Simulation summary

| compound | symmetry | theory | result | expt. |
|---|---|---|---|---|
| CaZrRh4 | F-43m | r²SCAN | formation energy relative to the convex hull 91 meV per atom; cohesive energy 5.47 eV atom⁻¹; density of states at the Fermi level 0.52 per eV per atom; unrenormalised electronic heat capacity coefficient 7.38 mJ/(mol K²); ρ 8.94 g/cm3 | - |
| TiTcRuSb | F-43m | r²SCAN | formation energy relative to the convex hull 0.0 meV per atom; cohesive energy 5.49 eV atom⁻¹; density of states at the Fermi level 0.011 per eV per atom; unrenormalised electronic heat capacity coefficient 0.12 mJ/(mol K²); ρ 9.95 g/cm3; ΔE_f with SOC -0.538 eV atom⁻¹ | - |
| Sc3CoRu2 | Cmmm, No. 65 | r²SCAN | formation energy relative to the convex hull 10 meV per atom; cohesive energy 5.38 eV atom⁻¹; density of states at the Fermi level 0.49 per eV per atom; unrenormalised electronic heat capacity coefficient 6.90 mJ/(mol K²); ρ 6.81 g/cm3 | - |
| Ce3PdPt2Sn3 | P-62m, No. 189 | r²SCAN | formation energy relative to the convex hull 0.0 meV per atom; cohesive energy 5.19 eV atom⁻¹; density of states at the Fermi level 0.45 per eV per atom; unrenormalised electronic heat capacity coefficient 9.54 mJ/(mol K²); ρ 10.1 g/cm3; ΔE_f with SOC -1.040 eV atom⁻¹ | - |
| Ni3Zn | Cmmm | r²SCAN | formation energy relative to the convex hull 29 meV per atom; cohesive energy 3.96 eV atom⁻¹; density of states at the Fermi level 0.76 per eV per atom; unrenormalised electronic heat capacity coefficient 7.20 mJ/(mol K²); ρ 9.11 g/cm3 | - |
| MgPd2Zn10 | Fmmm, No. 69 | r²SCAN | formation energy relative to the convex hull 102 meV per atom; cohesive energy 2.08 eV atom⁻¹; density of states at the Fermi level 0.27 per eV per atom; unrenormalised electronic heat capacity coefficient 8.3 mJ/(mol K²); ρ 7.45 g/cm3 | - |
| Y4AlAt5 | C2/m, No. 12 | r2SCAN+rVV10 | formation energy relative to the convex hull 15 meV per atom; density of states at the Fermi level 0.41 per eV per atom; unrenormalised electronic heat capacity coefficient 9.6 mJ/(mol K²); ρ 6.56 g/cm3; ΔE_f with SOC -0.887 eV atom⁻¹ | - |
| CePtSi2 | Cmcm, No. 63 | r²SCAN | formation energy relative to the convex hull 0.0 meV per atom; cohesive energy 5.82 eV atom⁻¹; density of states at the Fermi level 0.68 per eV per atom; unrenormalised electronic heat capacity coefficient 6.36 mJ/(mol K²); ρ 8.54 g/cm3; ΔE_f with SOC -1.066 eV atom⁻¹ | Sommerfeld coefficient 600 mJ/(mol K²) |
| Ti2CoGa2 | I41/amd | r²SCAN | formation energy relative to the convex hull 65 meV per atom; cohesive energy 4.41 eV atom⁻¹; density of states at the Fermi level 0.48 per eV per atom; unrenormalised electronic heat capacity coefficient 5.70 mJ/(mol K²); ρ 6.48 g/cm3 | - |
| K4MnSc3Te8 | R-3m, No. 166 | r2SCAN+rVV10 | formation energy relative to the convex hull 33 meV per atom; cohesive energy 3.78 eV atom⁻¹; density of states at the Fermi level 0.20 per eV per atom; unrenormalised electronic heat capacity coefficient 7.4 mJ/(mol K²); ρ 4.49 g/cm3; ΔE_f with SOC -1.286 eV atom⁻¹ | - |
| Mg3Pt2Ga | Fd-3m, No. 227 | r²SCAN | formation energy relative to the convex hull 8 meV per atom; cohesive energy 3.99 eV atom⁻¹; density of states at the Fermi level 0.36 per eV per atom; unrenormalised electronic heat capacity coefficient 5.04 mJ/(mol K²); ρ 8.53 g/cm3; ΔE_f with SOC -0.746 eV atom⁻¹ | - |
| Ba8Au3Zn | R-3m | r2SCAN+rVV10 | formation energy relative to the convex hull 55 meV per atom; cohesive energy 2.95 eV atom⁻¹; density of states at the Fermi level 0.96 per eV per atom; unrenormalised electronic heat capacity coefficient 27.2 mJ/(mol K²); ρ 5.03 g/cm3; ΔE_f with SOC -0.369 eV atom⁻¹ | - |